Calculations on ScZnAlO4 (R3m) with rigid-ion Morse (force field) yield a cell volume (hexagonal axes, 21 atoms) of 223.7 Å³.